## Na0.3CoO2(H2O)1.3 (normal state in 9 T, sample aged 3 days)
Experimental results
Sommerfeld coefficient: 16.13 mJ/(mol K²)

## TiC (Fm-3m, B1 (NaCl type))
Experimental results
Sommerfeld coefficient: 0.75 mJ/(mol K²)

## NiS (P63/mmc, nickel arsenide structure, metallic phase stabilised by non-stoichiometry)
Experimental results
Sommerfeld coefficient: 7.12 mJ/(mol K²)

## URhGe
Experimental results
Sommerfeld coefficient: 159.9 mJ/(mol K²)